Computed values

According to r2SCAN+rVV10, InCdAgS3 (Cm, No. 8) (temp. 300 K) has a lattice thermal conductivity along the a axis within a single 100 nm grain of 0.68 W/(m K), a κL along b in a single 100 nm grain of 1.2 W/(m K) and a c-axis lattice thermal conductivity of a single 100 nm grain of 0.62 W/(m K).
At the r2SCAN+rVV10 level, Ag2AlTe3 (Cc) (at 300 K) (remark: metallic, and in good metals electrons carry most of the heat; the lattice part leaves out scattering by electrons, so may be too high) shows a lattice thermal conductivity along the a axis within a single 100 nm grain of 0.81 W/(m K), a κL along b in a single 100 nm grain of 0.80 W/(m K) and a c-axis lattice thermal conductivity of a single 100 nm grain of 0.93 W/(m K).
According to r2SCAN+U, SrNi2TeO6 (R3) (at 600 K) has a lattice thermal conductivity along the a axis within a single 100 nm grain of 1.9 W/(m K), a κL along b in a single 100 nm grain of 1.9 W/(m K) and a c-axis lattice thermal conductivity of a single 100 nm grain of 1.8 W/(m K).
According to r2SCAN, Ga4BaO7 (Pmn2_1, No. 31) (temp. 300 K) has a lattice thermal conductivity along the a axis within a single 100 nm grain of 1.1 W/(m K), a κL along b in a single 100 nm grain of 1.3 W/(m K) and a c-axis lattice thermal conductivity of a single 100 nm grain of 1.5 W/(m K).